Crystal	Space group	System	Theory	Remark	Result
orthorhombic Cu₂ZnSiS₂Te₂	Fmm2, #42	-	r2SCAN meta-GGA	-	lattice constant a 7.856 Å; lattice constant b 8.050 Å; lattice constant c 11.15 Å
orthorhombic distrontium silicide	Pnma, #62	electrons as charge carriers	r2SCAN+SOC	The undoped crystal's own electrons and holes change the coefficient by 10 μV/K or more up to 10¹⁹ per cm³ at 900 K, and the second set's often at heavier doping and lower temperature too. Those values hang on the gap, and on giving electrons and holes the same relaxation time. r2SCAN usually makes a gap too narrow	highest power factor over relaxation time (with a coefficient of at least 100 microvolt per K, 300 K) 2.7 ×10¹⁰ W/(m K² s)
rhombohedral BaCa₂Zn₂CdIn	R3̄m, #166	2 + 2 superlattice	r2SCAN meta-GGA	-	density of states within about 0.4 eV of the Fermi level 0.604 states/eV per atom
Ba2Sr3Al6	P-6m2	-	r2SCAN meta-GGA	-	states at the Fermi level 0.65 per eV per atom
triclinic PtSi₃P₂	P1, #1	-	r2SCAN meta-GGA	-	static permittivity 18.2
orthorhombic CsCeCrO₄	Imma, #74	-	r2SCAN+U	-	Curie temperature 31 K; mean field temperature 46 K; Curie Weiss temperature 46 K; magnon bandwidth 16 meV; spin wave stiffness 30 meV Å²; exchange stiffness 0.32 pJ/m
orthorhombic Ca₄PtZn₃	Pmm2, #25	-	PBEsol+SOC	-	resistivity at 300 K (a) 33 μΩ cm; resistivity at 300 K (b) 20 μΩ cm; resistivity at 300 K (c) 55 μΩ cm
orthorhombic lead niobate	Pbcn, #60	-	DFT (PBEsol)	-	net moment 0.00 μB/atom
orthorhombic Sr₂CuAsP	Pmmn, #59	-	r2SCAN+rVV10	-	electrons per atom (filled shells, P 3p) 4.7; band centre from the Fermi level (filled shells, P 3p) -2.04 eV
HfO2	Pca21	N on O's site next to Si on Hf's site	r2SCAN meta-GGA	some electrons of N_O–Si_Hf(-3) may be the host's own	binding energy (positive if they attract) (N_O(-1) + Si_Hf(-2) → N_O–Si_Hf(-3)) -0.28 eV
MgZnSeS	P3m1	-	r2SCAN meta-GGA	-	r2SCAN gap without the coupling 2.58 eV
monoclinic PtRuO₄	P2₁/c, #14	-	r2SCAN meta-GGA	-	hole mass (at 9° from [101]) 2.5 m_e; hole mass (along b) 2.7 m_e; hole mass (at 9° from [10−1]) 3.2 m_e
Au5Cd	P-62m	-	DFT-LDA	-	density of states within about 0.2 eV of the Fermi level 0.274 states/eV per atom
Mn3Cr3O8	C2/m	at 600 K	r2SCAN+U	-	lattice thermal conductivity 10 W/(m K); isotopically pure lattice thermal conductivity 10 W/(m K); lattice thermal conductivity in 100 nm grains 6.7 W/(m K); lattice thermal diffusivity 2.8 mm²/s; isochoric heat capacity 3.52 MJ/(m³ K); heat capacity weighted anharmonic linewidth percent of frequency 1.9
orthorhombic MgNi₂O₃	Immm, #71	at 300 K	r2SCAN+U	-	cubic forces at classical thermal displacements percent of harmonic 16; four phonon percent of heat carrying phonons scattering 6; tunnelling percent of conductivity 1
orthorhombic SrGd₂O₄	Pnma, #62	-	r2SCAN meta-GGA	-	highest phonon frequency 604 cm-1; mean phonon frequency 261 cm-1; Debye temperature of the mean phonon frequency 501 K; widest phonon gap 45 cm-1; zero point energy 48.6 meV/atom; isochoric specific heat at 298 K 0.321 J/(g K)
rhombohedral In₅AlSb₆	R3, #146	-	HSE06 hybrid DFT	-	theoretical band gap 0.56 eV
triclinic NiCr(PO₄)₂	P1, #1	-	HSE06 hybrid DFT	-	sizes of the largest moments within atomic spheres (Cr) 2.51 μB; sizes of the largest moments within atomic spheres (Ni) 1.74 μB; sizes of the largest moments within atomic spheres (O) 0.30 μB
triclinic C₄H₁₁AuBIN₂	P1̄, #2	-	r2SCAN+rVV10	-	shear modulus 5.8 GPa; Young's modulus 14.9 GPa; Poisson ratio 0.29; density 3.08 g/cm³; hydrostatic bulk modulus 10.2 GPa; universal anisotropy index 3.7
rhombohedral Li₂AgRhCl₆	R3, #146	-	r2SCAN meta-GGA	-	hole mass (in the ab plane) 6.5 m_e; hole mass (along c) 6.2 m_e
monoclinic Sb₃O₄F	Pc, #7	no spin	r2SCAN meta-GGA	-	theoretical band gap 3.08 eV
Li3Cu2W4O16	P1	-	r2SCAN meta-GGA	-	theoretical band gap 0.27 eV
triclinic C₂₈H₃₀O₂S₂	P1̄, #2	at 1.5 GPa	vdW-DF2	-	mean electron mass 1.41 m_e
triclinic GdPSe₃S	P1̄, #2	-	r2SCAN+rVV10 shifted to the HSE06 gap	-	theoretical onset above band gap 0.55 eV; onset of direct absorption at 10 per μm 3.28 eV; direct absorption at 589 nm 0.00 per μm; efficiency of an ideal solar cell 0.5 μm thick by direct absorption 10.7 %